{"compound": "Au₃CsO₂", "space_group": "P3̄m1", "method": "DFT-PBE", "unit cell volume [Å³]": 173.6, "number of atoms in the cell": 6, "volume per atom [Å³]": 28.93}
{"compound": "Eu₂O₆TaTm", "space_group": "Fm3̄m", "method": "PBE+U", "unit cell volume (40 atoms) [Å³]": 581.6}
{"compound": "C₂SiZr", "space_group": "Pmn2₁", "method": "BEEF-vdW", "unit cell volume [Å³]": 94.38, "number of atoms in the cell": 8}
{"compound": "CaClNSr", "space_group": "R3m", "method": "DFT-r2SCAN", "unit cell volume (hexagonal axes, Z = 3) [Å³]": 250.9}
{"compound": "B₂BeNa₂O₅", "space_group": "C2/c", "method": "r²SCAN+rVV10", "unit cell volume (40 atoms) [Å³]": 400.0}
{"compound": "NbPd₇", "space_group": "I4/mmm", "method": "DFT-r2SCAN", "unit cell volume [Å³]": 241.9, "number of atoms in the cell": 16}
{"compound": "Ag₃Mn", "space_group": "P4/mmm", "method": "DFT-r2SCAN", "unit cell volume (Z = 1) [Å³]": 67.56}
{"compound": "AsBrZn₂", "space_group": "I4̄2d", "method": "DFT-PBEsol", "unit cell volume (16 atoms) [Å³]": 390.1, "volume per atom [Å³]": 24.38}
{"compound": "CdCu₂Se₂SiTe₂", "space_group": "C2", "method": "MS-PBEl", "unit cell volume [Å³]": 403.3, "number of atoms in the cell": 16}
{"compound": "Cr₄Se₈Zr", "space_group": "P3̄m1", "method": "DFT-PBEsol", "unit cell volume [Å³]": 252.5, "number of atoms in the cell": 13}
{"compound": "COZr₆", "space_group": "P312", "method": "MACE-MPA-0 (machine-learned potential)", "unit cell volume [Å³]": 149.4, "number of formula units Z": 1}
{"compound": "AlN₂Ta₄Zn", "space_group": "P6̄m2", "method": "PET-OMat-S (machine-learned potential)", "unit cell volume [Å³]": 112.2, "number of atoms in the cell": 8, "volume per atom [Å³]": 14.02}
{"compound": "InLa₆OsPb", "space_group": "Immm", "method": "DFT-r2SCAN", "unit cell volume (Z = 4) [Å³]": 1190}
{"compound": "ordered Hg₀.₂₅Zn₀.₇₅S₀.₈₇₅Se₀.₁₂₅", "space_group": "P3m1", "method": "Stillinger-Weber (force field)", "unit cell volume (16 atoms) [Å³]": 343.6}
{"compound": "MoRh₆Sn", "space_group": "P4/mmm", "method": "DFT-r2SCAN", "unit cell volume (Z = 1) [Å³]": 116.4}
{"compound": "Mg₂O₅Zn₃", "space_group": "R3̄m", "method": "rigid-ion Morse (force field)", "unit cell volume (hexagonal axes) [Å³]": 277.2, "number of formula units Z": 3}
{"compound": "Cd₂Hg₃Te₈Zn₃", "space_group": "P3m1", "method": "Stillinger-Weber (force field)", "unit cell volume [Å³]": 505.7, "number of formula units Z": 1, "volume per atom [Å³]": 31.61}
{"compound": "BaO₂Sr", "space_group": "R3̄m", "method": "HSEsol", "unit cell volume (hexagonal axes) [Å³]": 434.9, "number of formula units Z": 6}
{"compound": "In3LaY2Ga3", "space_group": "Amm2", "method": "PET-OMAD-S (machine-learned potential)", "unit cell volume (18 atoms) [Å³]": 414.2, "volume per atom [Å³]": 23.01}
{"compound": "ZnO", "space_group": "P42/mnm", "method": "DFT-PBE", "unit cell volume (Z = 4) [Å³]": 103.9, "volume per atom [Å³]": 12.99}
{"compound": "S₈SnV₂W", "space_group": "Pmm2", "method": "HSE06+D3(BJ)", "unit cell volume (12 atoms) [Å³]": 212.8, "volume per atom [Å³]": 17.74}
{"compound": "SeZn", "method": "DFT-r2SCAN", "unit cell volume (Z = 4) [Å³]": 181.9, "volume per atom [Å³]": 22.74}
{"compound": "BCuHg₂S₄", "space_group": "I4̄", "method": "PBEsol+D3(BJ)", "unit cell volume (Z = 2) [Å³]": 293.7}
{"compound": "YbZr(PO4)2", "space_group": "C2", "method": "DFT-r2SCAN", "unit cell volume [Å³]": 279.1, "number of atoms in the cell": 24, "volume per atom [Å³]": 11.63}